r2SCAN gives Ca2MgAl2Si3O12 [P-1] a bulk modulus B of 132 GPa. r2SCAN predicts that CdSO4·H2O [P21/c] has a bulk modulus B of 41 GPa. MACE-MPA-0 (machine-learned potential) predicts that Ag2HgSbTe4 [I-42m] has a bulk modulus B of 34 GPa. r2SCAN gives Sc2TeSe [R-3m] a bulk modulus B of 76 GPa.